{"formula": "CuAl2-type In2Ag", "xc": "r²SCAN", "elastic tensor component C11 [GPa]": 85.4, "elastic tensor component C12 [GPa]": 52.7, "elastic tensor component C13 [GPa]": 46.1, "elastic tensor component C33 [GPa]": 86.0, "elastic tensor component C44 [GPa]": 11.6, "elastic tensor component C66 [GPa]": 18.2}
{"formula": "Y6ZnSi2", "sg": "Immm", "xc": "r²SCAN", "elastic tensor component C11 [GPa]": 107, "elastic tensor component C12 [GPa]": 35.8, "elastic tensor component C13 [GPa]": 37.3, "elastic tensor component C22 [GPa]": 115, "elastic tensor component C23 [GPa]": 31.8, "elastic tensor component C33 [GPa]": 112}
{"formula": "Y3Zr3Rh9Si2", "sg": "P-62m", "xc": "r²SCAN", "elastic tensor component C11 [GPa]": 254, "elastic tensor component C12 [GPa]": 105, "elastic tensor component C13 [GPa]": 125, "elastic tensor component C33 [GPa]": 269, "elastic tensor component C44 [GPa]": 68.0}
{"formula": "BaMg2Cu2", "sg": "C2/m", "xc": "r²SCAN", "elastic tensor component C46 [GPa]": -4.2}
{"formula": "orthorhombic TbBS3", "sg": "Pna2_1", "xc": "r²SCAN", "elastic tensor component C44 [GPa]": 42.8, "elastic tensor component C55 [GPa]": 41.5, "elastic tensor component C66 [GPa]": 38.0}
{"formula": "monoclinic scandium manganese aluminum carbide Sc2Mn4Al3C3", "sg": "C2/c", "xc": "r²SCAN", "elastic tensor component C44 [GPa]": 111, "elastic tensor component C55 [GPa]": 111, "elastic tensor component C66 [GPa]": 121, "elastic tensor component C15 [GPa]": 1.2, "elastic tensor component C25 [GPa]": -1.6, "elastic tensor component C35 [GPa]": -2.2}
{"formula": "hexagonal calcium indium oxide Ca3InO", "sg": "P6_3/mmc", "xc": "r²SCAN", "elastic tensor component C11 [GPa]": 87.1, "elastic tensor component C12 [GPa]": 29.8, "elastic tensor component C13 [GPa]": 11.2, "elastic tensor component C33 [GPa]": 114, "elastic tensor component C44 [GPa]": 10.0}
{"formula": "monoclinic barium zirconium oxide BaZr2O5", "sg": "C2/m", "xc": "r²SCAN", "elastic tensor component C44 [GPa]": 76.8, "elastic tensor component C55 [GPa]": 41.7, "elastic tensor component C66 [GPa]": 52.3, "elastic tensor component C15 [GPa]": 1.0, "elastic tensor component C25 [GPa]": -6.4, "elastic tensor component C35 [GPa]": -10.7}
{"formula": "tetragonal titanium nickel antimonide Ti3Ni4Sb4", "sg": "I-42m", "xc": "r²SCAN", "elastic tensor component C11 [GPa]": 216, "elastic tensor component C12 [GPa]": 83.4, "elastic tensor component C13 [GPa]": 80.7, "elastic tensor component C33 [GPa]": 209, "elastic tensor component C44 [GPa]": 69.4, "elastic tensor component C66 [GPa]": 74.0}
{"formula": "tetragonal intermetallic ScMgIr2", "sg": "P4/mmm", "xc": "r²SCAN", "elastic tensor component C11 [GPa]": 266, "elastic tensor component C12 [GPa]": 123, "elastic tensor component C13 [GPa]": 118, "elastic tensor component C33 [GPa]": 269, "elastic tensor component C44 [GPa]": 91.1, "elastic tensor component C66 [GPa]": 101}
{"formula": "monoclinic manganese arsenide Mn4As3", "sg": "C2/m", "xc": "r²SCAN", "elastic tensor component C11 [GPa]": 137, "elastic tensor component C12 [GPa]": 37.4, "elastic tensor component C13 [GPa]": 39.9, "elastic tensor component C22 [GPa]": 112, "elastic tensor component C23 [GPa]": 32.8, "elastic tensor component C33 [GPa]": 123}
{"formula": "cubic intermetallic Cr6GaAl", "sg": "Pm-3", "xc": "r²SCAN", "elastic tensor component C11 [GPa]": 183, "elastic tensor component C12 [GPa]": 43.6, "elastic tensor component C44 [GPa]": 71.6}
{"formula": "monoclinic La6SiAs2S3", "sg": "C2/m", "xc": "r2SCAN+rVV10", "elastic tensor component C11 [GPa]": 165, "elastic tensor component C12 [GPa]": 27.8, "elastic tensor component C13 [GPa]": 29.8, "elastic tensor component C22 [GPa]": 132, "elastic tensor component C23 [GPa]": 68.8, "elastic tensor component C33 [GPa]": 126}
{"formula": "monoclinic copper titanium oxide Cu2Ti3O8", "sg": "C2/m", "xc": "r²SCAN", "elastic tensor component C46 [GPa]": 8.0}
{"formula": "triclinic C4H7ONICl", "sg": "P-1", "xc": "r2SCAN+rVV10", "elastic tensor component C24 [GPa]": 1.8, "elastic tensor component C25 [GPa]": -2.2, "elastic tensor component C26 [GPa]": -1.6, "elastic tensor component C34 [GPa]": 1.3, "elastic tensor component C35 [GPa]": -3.3, "elastic tensor component C36 [GPa]": -3.9}
{"formula": "triclinic C10H14N3NaO5S", "sg": "P-1", "xc": "r2SCAN+rVV10", "elastic tensor component C11 [GPa]": 39.7, "elastic tensor component C12 [GPa]": 16.2, "elastic tensor component C13 [GPa]": 21.9, "elastic tensor component C22 [GPa]": 27.7, "elastic tensor component C23 [GPa]": 15.9, "elastic tensor component C33 [GPa]": 43.6}
{"formula": "tetragonal intermetallic Fe2CoAl4", "sg": "I4/mmm", "xc": "r²SCAN", "elastic tensor component C11 [GPa]": 160, "elastic tensor component C12 [GPa]": 87.1, "elastic tensor component C13 [GPa]": 73.9, "elastic tensor component C33 [GPa]": 239, "elastic tensor component C44 [GPa]": 101, "elastic tensor component C66 [GPa]": 125}
{"formula": "monoclinic AgRuP2O8", "sg": "C2/m", "xc": "r²SCAN", "elastic tensor component C44 [GPa]": 26.1, "elastic tensor component C55 [GPa]": 53.3, "elastic tensor component C66 [GPa]": 43.2, "elastic tensor component C15 [GPa]": 32.2, "elastic tensor component C25 [GPa]": 27.4, "elastic tensor component C35 [GPa]": 19.6}
{"formula": "La4NiS7", "sg": "C2/m", "xc": "r²SCAN", "elastic tensor component C11 [GPa]": 113, "elastic tensor component C12 [GPa]": 44.1, "elastic tensor component C13 [GPa]": 37.3, "elastic tensor component C22 [GPa]": 121, "elastic tensor component C23 [GPa]": 60.0, "elastic tensor component C33 [GPa]": 76.3}
{"formula": "triclinic GeVO5P", "sg": "P-1", "xc": "r2SCAN+U", "elastic tensor component C45 [GPa]": 8.7, "elastic tensor component C46 [GPa]": 0.6, "elastic tensor component C56 [GPa]": 1.7}
{"formula": "tetragonal Cu2BiYO2Se2", "sg": "P4mm", "xc": "r²SCAN", "elastic tensor component C11 [GPa]": 172, "elastic tensor component C12 [GPa]": 58.6, "elastic tensor component C13 [GPa]": 59.7, "elastic tensor component C33 [GPa]": 110, "elastic tensor component C44 [GPa]": 28.8, "elastic tensor component C66 [GPa]": 44.2}
{"formula": "triclinic BiB3S6", "sg": "P1", "xc": "r²SCAN", "elastic tensor component C45 [GPa]": -4.1, "elastic tensor component C46 [GPa]": 0.5, "elastic tensor component C56 [GPa]": 0.9}
{"formula": "monoclinic strontium tin oxide Sr2Sn3O8", "sg": "C2/m", "xc": "r²SCAN", "elastic tensor component C44 [GPa]": 57.2, "elastic tensor component C55 [GPa]": 57.1, "elastic tensor component C66 [GPa]": 25.2, "elastic tensor component C15 [GPa]": -2.9, "elastic tensor component C25 [GPa]": -4.1, "elastic tensor component C35 [GPa]": -18.5}
{"formula": "monoclinic Sr2BaTeO6", "sg": "P2_1/c", "xc": "r²SCAN", "elastic tensor component C46 [GPa]": -6.4}
{"formula": "tetragonal intermetallic ZrRu4Sn3", "sg": "I4/mmm", "xc": "r²SCAN", "elastic tensor component C11 [GPa]": 312, "elastic tensor component C12 [GPa]": 151, "elastic tensor component C13 [GPa]": 134, "elastic tensor component C33 [GPa]": 333, "elastic tensor component C44 [GPa]": 79.1, "elastic tensor component C66 [GPa]": 95.9}
{"formula": "La4PTe2Se", "sg": "P2/m", "xc": "r2SCAN+rVV10", "elastic tensor component C46 [GPa]": 24.2}
{"formula": "monoclinic mercury zinc telluride Hg2ZnTe3", "sg": "Cc", "xc": "r2SCAN+rVV10", "elastic tensor component C11 [GPa]": 72.8, "elastic tensor component C12 [GPa]": 35.2, "elastic tensor component C13 [GPa]": 29.9, "elastic tensor component C22 [GPa]": 73.8, "elastic tensor component C23 [GPa]": 30.1, "elastic tensor component C33 [GPa]": 77.4}
{"formula": "LaFeN3", "sg": "P-1", "xc": "r²SCAN", "elastic tensor component C45 [GPa]": 5.8, "elastic tensor component C46 [GPa]": 0.3, "elastic tensor component C56 [GPa]": 2.6}
{"formula": "rhombohedral intermetallic Pt2AgSn4", "sg": "R-3m", "xc": "r²SCAN", "elastic tensor component C11 [GPa]": 130, "elastic tensor component C12 [GPa]": 76.2, "elastic tensor component C13 [GPa]": 64.5, "elastic tensor component C33 [GPa]": 163, "elastic tensor component C44 [GPa]": 26.4, "elastic tensor component C14 [GPa]": -6.5}
{"formula": "orthorhombic calcium bismuth vanadium oxide Ca2BiVO6", "sg": "Cmc2_1", "xc": "r²SCAN", "elastic tensor component C44 [GPa]": 34.9, "elastic tensor component C55 [GPa]": 33.4, "elastic tensor component C66 [GPa]": 13.6}
{"formula": "orthorhombic intermetallic HfTi2Mn", "sg": "Immm", "xc": "r²SCAN", "elastic tensor component C44 [GPa]": 78.4, "elastic tensor component C55 [GPa]": 70.9, "elastic tensor component C66 [GPa]": 51.8}
{"formula": "tetragonal intermetallic ScVPd6", "sg": "P4/mmm", "xc": "r²SCAN", "elastic tensor component C11 [GPa]": 236, "elastic tensor component C12 [GPa]": 140, "elastic tensor component C13 [GPa]": 138, "elastic tensor component C33 [GPa]": 234, "elastic tensor component C44 [GPa]": 100, "elastic tensor component C66 [GPa]": 104}